DFT results

crystal, symmetry, system, method, remark, ⟨ε⊥⟩ [%]
Nb7Ni, No. 166, uniaxial [11-20] strain of -0.5%, r²SCAN, -, 0.181
ScIn3AlN5, R3m, +2% uniaxial strain along [1-100], HSE06, -, -0.601
Co2PtPd, No. 123, uniaxial [001] strain of +1%, PBEsol, -, -0.309
C6H11NO2, No. 2, uniaxial [010] strain of +1.5%, r²SCAN+D3(BJ), doubtful: a label or description may not fit the structure that was computed, -0.366